1. Ba3SrCo4O12 [Pm]: HSE06 hybrid DFT maximum absolute local magnetic moment on Co (atomic-sphere integration) 0.99 μB
2. Cr3SeBr7 [P3m1]: HSE06 hybrid DFT maximum absolute local magnetic moment on Cr (atomic-sphere integration) 2.98 μB, maximum absolute local magnetic moment on Se (atomic-sphere integration) 0.25 μB
3. Bi2Fe2Ga2O9 [Pbam]: HSE06 hybrid DFT maximum absolute local magnetic moment on Fe (atomic-sphere integration) 4.02 μB, maximum absolute local magnetic moment on O (atomic-sphere integration) 0.22 μB
4. Cs2FeF5 [P4/mmm]: HSE06 hybrid DFT maximum absolute local magnetic moment on Fe (atomic-sphere integration) 4.09 μB, maximum absolute local magnetic moment on F (atomic-sphere integration) 0.10 μB